Task: estimate the r²SCAN+rVV10 result for CoMn₅Se₁₂ (space group C2/m, No. 12).
Answer: Vzz at the Co nucleus 0.35 ×10²¹ V/m², asymmetry parameter η of the Co EFG tensor 0.00, abs(CQ) for Co 3.59 MHz and highest ν_NQR(Co) 0.770 MHz

Q: What does r2SCAN give for Cu₆Zn₂Ga (space group C2/m, No. 12)?
A: The Vzz at the Zn nucleus is 0.35 ×10²¹ V/m², the asymmetry parameter η of the Zn EFG tensor is 0.63, the abs(CQ) for Zn is 1.02 MHz, the highest ν_NQR(Zn) is 0.288 MHz, the Vzz at the Ga nucleus is -1.61 ×10²¹ V/m² and the asymmetry parameter η of the Ga EFG tensor is 0.43.

Q: What does r2SCAN give for ZrRhPtCu (space group Pmmm, No. 47)?
A: The Vzz at the Cu nucleus is -2.69 ×10²¹ V/m², the asymmetry parameter η of the Cu EFG tensor is 0.04, the abs(CQ) for Cu is 14.3 MHz and the highest ν_NQR(Cu) is 7.17 MHz.

Q: What does r2SCAN give for La3Ni2Cu3 (space group Cmcm)?
A: The Vzz at the Ni nucleus is -4.99 ×10²¹ V/m², the asymmetry parameter η of the Ni EFG tensor is 1, the abs(CQ) for Ni is 19.5 MHz and the highest ν_NQR(Ni) is 11.3 MHz.

Task: estimate the r2SCAN result for Ba2SnIr3O12 (space group C2).
Answer: Vzz at the Ba nucleus 3.57 ×10²¹ V/m², asymmetry parameter η of the Ba EFG tensor 0.77, abs(CQ) for Ba 20.4 MHz, highest ν_NQR(Ba) 11.1 MHz, Vzz at the Sn nucleus 7.13 ×10²¹ V/m² and asymmetry parameter η of the Sn EFG tensor 0.54

Q: What does r²SCAN+rVV10 give for Ba₂CaSe₃ (space group Fddd, No. 70)?
A: The Vzz at the Ca nucleus is 0.39 ×10²¹ V/m², the asymmetry parameter η of the Ca EFG tensor is 0.34, the abs(CQ) for Ca is 0.384 MHz and the highest ν_NQR(Ca) is 0.081 MHz.

Task: estimate the r2SCAN result for CaOsO3 (space group Pnma).
Answer: Vzz at the Ca nucleus -1.91 ×10²¹ V/m², asymmetry parameter η of the Ca EFG tensor 0.17, abs(CQ) for Ca 1.88 MHz and highest ν_NQR(Ca) 0.403 MHz

Task: estimate the r2SCAN result for BaAu₄Si (space group Cmcm, No. 63).
Answer: Vzz at the Si nucleus -1.25 ×10²¹ V/m²

Q: What does r²SCAN+rVV10 give for Cs₂SiTe₂S (space group C2/m, No. 12)?
A: The Vzz at the Si nucleus is -2.40 ×10²¹ V/m², the asymmetry parameter η of the Si EFG tensor is 0.92, the Vzz at the S nucleus is -13.1 ×10²¹ V/m², the asymmetry parameter η of the S EFG tensor is 0.51, the abs(CQ) for S is 22.0 MHz and the highest ν_NQR(S) is 11.5 MHz.

Q: What does r²SCAN+rVV10 give for Ca₃OTe₂ (space group C2/c, No. 15)?
A: The Vzz at the O nucleus is -0.47 ×10²¹ V/m², the asymmetry parameter η of the O EFG tensor is 0.62, the abs(CQ) for O is 0.288 MHz and the highest ν_NQR(O) is 0.081 MHz.

Task: estimate the r2SCAN result for Al₂WO₆ (space group P3̄1m, No. 162).
Answer: Vzz at the Al nucleus 0.31 ×10²¹ V/m², asymmetry parameter η of the Al EFG tensor 0.00, abs(CQ) for Al 1.11 MHz, highest ν_NQR(Al) 0.333 MHz, Vzz at the W nucleus -8.05 ×10²¹ V/m² and asymmetry parameter η of the W EFG tensor 0.00

Q: What does r2SCAN give for SrGaGe₃ (space group P2₁/m, No. 11)?
A: The Vzz at the Sr nucleus is -3.96 ×10²¹ V/m², the asymmetry parameter η of the Sr EFG tensor is 0.83, the abs(CQ) for Sr is 29.2 MHz, the highest ν_NQR(Sr) is 4.59 MHz, the Vzz at the Ga nucleus is -1.51 ×10²¹ V/m² and the asymmetry parameter η of the Ga EFG tensor is 0.03.